{"compound": "Cr₂PdS₄", "space_group": "Fd3̄m, no. 227", "method": "r2SCAN + spin-orbit coupling", "orbital moments (spins along a, Pd) [μB]": 0.057, "orbital moments (spins along a, Cr) [μB]": -0.015}
{"compound": "Mn₅TiV₄", "space_group": "P4/mmm, no. 123", "method": "r2SCAN + spin-orbit coupling", "orbital moments (spins along c, Ti) [μB]": -0.011}
{"compound": "F₆RbSrZn", "space_group": "Imma, no. 74", "method": "r2SCAN + spin-orbit coupling", "orbital moments (spins along b, Zn) [μB]": 0.009, "orbital moments (spins along c, Zn) [μB]": 0.011}
{"compound": "HfWFe4", "space_group": "F-43m", "method": "r2SCAN + spin-orbit coupling", "orbital moments (spins along a, Hf) [μB]": -0.021, "orbital moments (spins along a, W) [μB]": -0.117, "orbital moments (spins along a, Fe) [μB]": 0.056}
{"compound": "Fe₇Ni₂", "space_group": "P3̄m1, no. 164", "method": "r2SCAN + spin-orbit coupling", "orbital moments (spins along c, Ni) [μB]": 0.066, "orbital moments (spins along a, Ni) [μB]": 0.064}
{"compound": "CoCuGa₂La", "space_group": "P4/nmm, no. 129", "method": "r2SCAN + spin-orbit coupling", "orbital moments (spins along c, Co) [μB]": 0.092, "orbital moments (spins along c, Cu) [μB]": 0.000, "orbital moments (spins along a, Co) [μB]": 0.094}
{"compound": "MnZrI6", "space_group": "P-31c", "method": "r2SCAN + spin-orbit coupling", "orbital moments (spins along c, Zr) [μB]": -0.004, "orbital moments (spins along [1 −1 0], Zr) [μB]": -0.003}
{"compound": "Al₂CoPd", "space_group": "P4/mmm, no. 123", "method": "r2SCAN + spin-orbit coupling", "orbital moments (spins along c, Pd) [μB]": 0.006, "orbital moments (spins along a, Co) [μB]": 0.039, "orbital moments (spins along a, Pd) [μB]": 0.001}
{"compound": "Co₄ScSn₆", "space_group": "I4̄2m, no. 121", "method": "r2SCAN + spin-orbit coupling", "orbital moments (spins along c, Co) [μB]": 0.021, "orbital moments (spins along a, Co) [μB]": 0.020}
{"compound": "Na3VCl6", "space_group": "C2", "method": "r2SCAN + spin-orbit coupling", "orbital moments (spins along [1 0 0.03], V) [μB]": -0.037, "orbital moments (spins along b, V) [μB]": -0.036}
{"compound": "AcCoIrO₆", "space_group": "P312, no. 149", "method": "r2SCAN + spin-orbit coupling", "orbital moments (spins along c, Co) [μB]": 0.051}
{"compound": "Fe3Co4Pt", "space_group": "P4/mmm", "method": "r2SCAN + spin-orbit coupling", "orbital moments (spins along c, Pt) [μB]": 0.117, "orbital moments (spins along a, Pt) [μB]": 0.141}
{"compound": "VFe4Rh", "space_group": "Cmmm", "method": "r2SCAN + spin-orbit coupling", "orbital moments (spins along c, V) [μB]": -0.027, "orbital moments (spins along b, V) [μB]": -0.020}
{"compound": "CrF₆KZn", "space_group": "P3̄1c, no. 163", "method": "r2SCAN + spin-orbit coupling", "orbital moments (spins along c, Cr) [μB]": -0.026, "orbital moments (spins along [1 −1 0], Cr) [μB]": -0.026}
{"compound": "Al₂Co₂MnRh₂Ti", "space_group": "P4̄m2, no. 115", "method": "r2SCAN + spin-orbit coupling", "orbital moments (spins along c, Ti) [μB]": -0.006, "orbital moments (spins along c, Rh) [μB]": -0.004, "orbital moments (spins along a, Ti) [μB]": -0.008}
{"compound": "Ca₂CoN₂Ni", "space_group": "Pmmm, no. 47", "method": "r2SCAN + spin-orbit coupling", "orbital moments (spins along c, Ni) [μB]": 0.031, "orbital moments (spins along c, Co) [μB]": 0.069, "orbital moments (spins along a, Ni) [μB]": 0.033, "orbital moments (spins along a, Co) [μB]": 0.019}